First-principles data

Formula  Symmetry  Theory  Result
SnTe₂  #139  LDA  cell volume 360.2 Å³; number of formula units Z 4; volume per atom 30.02 Å³
AlGa₂P₂N  #8  PET-OMAD-S (machine-learned potential)  cell volume 200.5 Å³; number of atoms in the cell 12
AgCuLa₂Mg₂P₄  #8  MACE-MPA-0 (machine-learned potential)  cell volume (Z = 2) 426.3 Å³
GeSi₂O₆  #5  SevenNet-l3i5 (machine-learned potential)  cell volume (Z = 2) 245.7 Å³; volume per atom 13.65 Å³
AlGa₃NAs₃  #25  r²SCAN  cell volume 152.9 Å³; number of formula units Z 1
VMnO₄  #14  r2SCAN+U  cell volume (12 atoms) 115.0 Å³
SnAu₈  #139  PET-OMat-S (machine-learned potential)  cell volume (Z = 2) 334.4 Å³
InAgMg₂Se₄  #121  optB88-vdW  cell volume 446.5 Å³; number of formula units Z 2
NiRuSi₄  #12  MACE-MPA-0 (machine-learned potential)  cell volume 338.4 Å³; number of atoms in the cell 24
OsSbTe  #14  r²SCAN  cell volume (12 atoms) 269.8 Å³
B2 CuSc  #221  PBE  cell volume 34.71 Å³; number of formula units Z 1
CdAg₄Ge₂S₇  #9  r2SCANh  cell volume 1269 Å³; number of formula units Z 4
WTi  #25  r²SCAN  cell volume 130.5 Å³; number of formula units Z 4; volume per atom 16.31 Å³
ThSbTe  #129  r²SCAN  cell volume 181.6 Å³; number of formula units Z 2
CoGeO₃  #155  rigid-ion Morse (force field)  cell volume (hexagonal axes, Z = 6) 294.4 Å³
SrFe2P2  I4/mmm  r²SCAN  cell volume (Z = 2) 177.2 Å³; volume per atom 17.72 Å³